Calculated properties

We ran DFT-r2SCAN on Ga4Mn2Hf [Immm] (remark: another spin order may be lower) and found that its magnetic moment per formula unit is 7.19 μB.

We ran r2SCAN+rVV10 on Al3GaO6 [R3] and found that its total magnetic moment per formula unit is 0.00 μB.

When CoPbF6 [R-3] is calculated with r2SCAN+U, the total magnetic moment per formula unit is 0.00 μB.

We ran DFT-HSE06 on BeGeAsP [Cc] and found that its net magnetic moment is 0.00 μB per formula unit.

When AlAg2Co3 [C2/m] is calculated with DFT-PBEsol (remark: another spin order may be lower), the magnetic moment is 4.51 μB per formula unit.

We ran DFT-r2SCAN on PdV [P4/mmm] and found that its total spin moment is 0.00 μB per formula unit.

When Al2S3 (aluminium sulphide) [R-3c] is calculated with DFT-HSE06, the total spin moment per formula unit is 0.00 μB.

We ran DFT-r2SCAN on Bi2Pb3Si3O12 [P6_3/m] and found that its total magnetic moment per formula unit is 0.00 μB.